Computed values

When Heusler MnCo2Si(100) is calculated with r2SCAN, the surface energy is 2.63 J/m2.
We ran r2SCAN on Cs4RbSiBiAs2(101) in P21/m, #11 (remark: perhaps lowered by a distortion) and found that its surface energy is 0.15 J/m2.
When PdAsP(100) in Cc, #9 is calculated with r2SCAN (remark: may be polar), the surface energy is 0.97 J/m2.
When PtCs2C2(11-20) in P-3m1, #164 is calculated with r2SCAN, the surface energy is 0.33 J/m2.
We ran r2SCAN on AlAg2Y3(110) in P4/mmm, #123 (5.0 Å slab) and found that its surface energy is 1.14 J/m2.
We ran r²SCAN+rVV10 on ordered AlAs0.2P0.8(110) in Cmc21, #36 and found that its surface energy is 1.04 J/m2.
When AuTa2(110) in P42/mnm, #136 is calculated with r2SCAN, the surface energy is 2.35 J/m2.
When InYSe3(0001) in R3m, #160 is calculated with r2SCAN (remark: may be polar), the surface energy is 0.14 J/m2.
We ran r²SCAN+rVV10 on CdDyCsTe3(041) in Cmcm, #63 and found that its surface energy is 0.40 J/m2.
We ran r2SCAN on the (101) surface of TiCo2B4 in Immm (ending in half a plane of Ti over B) and found that its surface energy is 3.56 J/m2.
When the (111) surface of Be2BPN4 in I-42m is calculated with r2SCAN (remark: may be polar), the surface energy is 2.96 J/m2.
We ran r²SCAN+rVV10 on CuRb2As(100) in Cmcm, #63 and found that its surface energy is 0.31 J/m2.